1. chalcostibite copper antimony disulfide, Cu–Sb antisite pair, charge: 0: r2SCAN+rVV10 defect formation energy E_form of a closely spaced antisite pair 1.95 eV
2. YCo12B6 (space group R-3m), B and Co on each other's sites, charge: 0: r2SCAN defect formation energy E_form of a closely spaced antisite pair 2.29 eV
3. tetragonal tungsten disilicide (space group I4/mmm, no. 139), Si–W antisite pair, charge: 0: r2SCAN defect formation energy E_form of a closely spaced antisite pair 6.08 eV